Computed values

Crystal; Symmetry; System; Theory; Remark; Result
AlNi₃Mn₂; P3̄m1; -; r²SCAN with spin–orbit coupling; -; "magnetic anisotropy constant -0.12 MJ/m³; spin magnetisation 1.52 T"
Bi₂Au₅; C2/m; -; r²SCAN; -; volume 21.7 Å³/atom
Al₃Co₄Fe; P4/mmm; -; r²SCAN, with independent particles; -; "film's extinction coefficient k at 365 nm 2.40; film's refractive index n at 365 nm 2.09"
YSc₂Ba; P4/mmm; -; HSE; -; "density of states within about 0.2 eV of the Fermi level 1.476 states/eV per atom; mean Fermi velocity 1.981 10⁵ m/s"
AlIn₃P₂As₂; C2; point defect Al_As×, 32-atom supercell, referenced to the pure elements; PET-OMat-S (machine-learned potential); -; defect formation energy 2.51 eV
CuHg2AlSe4; I-4; electrons; r²SCAN with spin–orbit coupling; The undoped crystal's own electrons and holes change the coefficient by 10 μV/K or more up to 10¹⁸ per cm³ at 600 K and up to 10¹⁹ at 900 K, and the second set's often at heavier doping and lower temperature too. Those values hang on the gap, and on giving electrons and holes the same relaxation time. r2SCAN usually makes a gap too narrow. HSE06 gives these bands a gap of 0.82 eV; "highest power factor over relaxation time (300 K) 0.66 ×10¹⁰ W/(m K² s); highest power factor over relaxation time (600 K) 2.2 ×10¹⁰ W/(m K² s); highest power factor over relaxation time (900 K) 4.5 ×10¹⁰ W/(m K² s)"
Ca₄SbI₅; C2/m; -; r²SCAN+rVV10 shifted to the HSE06 gap; -; "theoretical onset above band gap 0.05 eV; onset of direct absorption at 10 per μm 3.31 eV; direct absorption at 589 nm 0.00 per μm; efficiency of an ideal solar cell 0.5 μm thick by direct absorption 16.3 %"
Ag₃CuNb₂; P6̄m2; -; r²SCAN; -; volume 16.3 Å³/atom
SnTi₂Y; Cmcm; -; r²SCAN; -; "shear modulus 52.6 GPa; Young's modulus 131 GPa; Poisson ratio 0.25; density 5.61 g/cm³; hydrostatic bulk modulus 86.7 GPa; universal anisotropy index 0.98"
Pd₈Ni₂Mn; C2/m; -; r²SCAN; -; "magnetisation 0.64 T; spin polarisation at Fermi level -69 %"
InAg₆MgBa₂; C2/m; -; r²SCAN; -; "nearest neighbours (Mg–Ag) 2.73 Å; nearest neighbours (Ag–Ag) 2.79 Å; nearest neighbours (Ag–In) 2.79 Å; nearest neighbours (Ba–Ag) 3.51 Å"
CsClF₆; R3̄m; -; r²SCAN; -; "shear modulus 5.6 GPa; Young's modulus 14.8 GPa; Poisson ratio 0.31; density 3.27 g/cm³; hydrostatic bulk modulus 13.2 GPa; universal anisotropy index 2.2"